DFT results

| Compound | Space group | Method | Remark | Result |
|---|---|---|---|---|
| BaLaFeRuO₆ | I4̄ | mBEEF | another spin order may be lower | magnetic moment 7.0 μB/formula unit |
| Nb₄O₅ | P4₂/nmc | DFT (r2SCAN) | - | magnetic moment per formula unit 0.00 μB |
| Fe₆InGe | P4/mmm | r²SCAN+rVV10 | another spin order may be lower | net moment per formula unit 15.36 μB |
| WMn2Zn | P4/mmm | DFT (r2SCAN) | another spin order may be lower | total magnetization per formula unit 5.22 μ_B |